Q: What does PBEsol+DMFT at 600 K give for Ba₄Ag₃Mn₂O₄Se₄ in Ibam, no. 72 (remark: with mostly assumed scattering)?
A: The paramagnet's electronic thermal conductivity at 600 K by DMFT is 1.3 W/(m K) and the paramagnet's power factor at 600 K by DMFT is 5.4 μW/(cm K²).